compound, symmetry, method, mean Bader charge (Rh) [e], mean Bader charge (Zn) [e], mean Bader charge (P) [e]
rhodium zinc phosphide Rh6ZnP4, P-6m2, r²SCAN, -0.08, 0.64, -0.04